Calculated properties

Y3AsSe6 (space group Cmc21) by r2SCAN+rVV10 -> modulus of elasticity in shear 24.4 GPa, Young's modulus (Y) 63.5 GPa, Poisson coefficient 0.30, ρ 5.20 g/cm³, modulus of hydrostatic compression 53.0 GPa, AU 0.39
Mg2AlCr3S8 (space group R-3m) by r²SCAN -> modulus of elasticity in shear 37.4 GPa, Young's modulus (Y) 98.2 GPa, Poisson coefficient 0.31, ρ 3.07 g/cm³, modulus of hydrostatic compression 87.9 GPa, AU 0.82
La2Pd8As (space group Amm2) by r²SCAN -> modulus of elasticity in shear 37.4 GPa, Young's modulus (Y) 102 GPa, Poisson coefficient 0.36, ρ 9.60 g/cm³, modulus of hydrostatic compression 125 GPa, AU 0.34
BaGa2SnS6 (space group C2/c) by r2SCAN+rVV10 -> modulus of elasticity in shear 21.6 GPa, Young's modulus (Y) 57.0 GPa, Poisson coefficient 0.32, ρ 4.12 g/cm³, modulus of hydrostatic compression 52.7 GPa, AU 1.2
Ba2Zn3InGe4 (space group P-4m2) by r²SCAN -> modulus of elasticity in shear 34.8 GPa, Young's modulus (Y) 86.9 GPa, Poisson coefficient 0.25, ρ 6.38 g/cm³, modulus of hydrostatic compression 57.6 GPa, AU 0.42
YSc3S6 (space group P21/m) by r2SCAN+rVV10 -> modulus of elasticity in shear 43 GPa, Young's modulus (Y) 112 GPa
Mg2NiO3 (space group P-3m1) by r2SCAN+U -> modulus of elasticity in shear 126 GPa, Young's modulus (Y) 306 GPa, Poisson coefficient 0.22, ρ 4.65 g/cm³, modulus of hydrostatic compression 181 GPa, AU 0.02
LaNi2GeP (space group I4mm) by r²SCAN -> modulus of elasticity in shear 66.2 GPa, Young's modulus (Y) 167 GPa, Poisson coefficient 0.26, ρ 7.32 g/cm³, modulus of hydrostatic compression 115 GPa, AU 0.44
ScPd6In (space group P4/mmm) by r²SCAN -> modulus of elasticity in shear 51.0 GPa, Young's modulus (Y) 138 GPa, Poisson coefficient 0.36, ρ 10.5 g/cm³, modulus of hydrostatic compression 160 GPa, AU 1.6
Sr2ZnGa3Ge4 (space group P-4m2) by r²SCAN -> modulus of elasticity in shear 27.7 GPa, Young's modulus (Y) 72.1 GPa, Poisson coefficient 0.30, ρ 5.74 g/cm³, modulus of hydrostatic compression 61.0 GPa, AU 1.4
C15 ThRu2, NSP calculation by r²SCAN -> modulus of elasticity in shear 8.6 GPa, Young's modulus (Y) 25.3 GPa
Hf2PdSi2 (space group C2/m) by r²SCAN -> modulus of elasticity in shear 86.3 GPa, Young's modulus (Y) 222 GPa, Poisson coefficient 0.28, ρ 10.4 g/cm³, modulus of hydrostatic compression 172 GPa, AU 0.55
NaAlH4 (space group I41/a) by r²SCAN -> modulus of elasticity in shear 14.7 GPa, Young's modulus (Y) 35.6 GPa, Poisson coefficient 0.21, ρ 1.32 g/cm³, modulus of hydrostatic compression 20.4 GPa, AU 0.20 [experiment: density = 1.24 g/cm³ (298 K)]
Ni3Zn2Si (space group Cmmm) by r²SCAN -> modulus of elasticity in shear 46.3 GPa, Young's modulus (Y) 128 GPa, Poisson coefficient 0.38, ρ 8.17 g/cm³, modulus of hydrostatic compression 175 GPa, AU 12
Ca3Mg4Sn4 (space group Immm) by r²SCAN -> modulus of elasticity in shear 30.8 GPa, Young's modulus (Y) 75.1 GPa, Poisson coefficient 0.22, ρ 3.95 g/cm³, modulus of hydrostatic compression 44.7 GPa, AU 0.46
TlSc4S3 (space group P63/mmc) by r²SCAN -> modulus of elasticity in shear 51 GPa, Young's modulus (Y) 129 GPa